- TaMn2Co3 (#65): r2SCAN size of the spin moment per tantalum atom with spin-orbit interaction included 0.26 μB, size of the spin moment per cobalt atom with spin-orbit interaction included 1.33 μB, total m_s (with SOC) 10.04 μB per formula unit
- Ni27ZnSi26 (#221): r2SCAN mean atomic volume 10.9 Å3/atom
- Pb2InNpBr8 (#10): r2SCAN+rVV10 heat of formation -1.22 eV/atom
- La3O3Se (#148): r2SCAN electron effective mass 0.92 m_0
- CuF3 (C2/m), +4.5% shear strain between [010] and [001]: HSE06+D3(BJ) theoretical band gap E_g 3.23 eV
- LaCu2Al4Si (Pmm2): r2SCAN nearest-neighbour bond length d(Cu–Al) 2.41 angstrom, nearest-neighbour bond length d(Cu–Si) 2.44 angstrom, nearest-neighbour bond length d(La–Al) 3.20 angstrom
- Pb3Fe2(PO4)4 (#14): r2SCAN+U max. atomic-sphere spin moment m_s 4.07 μB, energy by which the best altermagnetic configuration is favored over the best non-altermagnetic one -1.0 meV per magnetic atom
- Ag3ZnGaAl (P21/m): r2SCAN real part ε_1 of the complex permittivity for 633 nm light -26, imaginary part of the dielectric function at 633 nm 19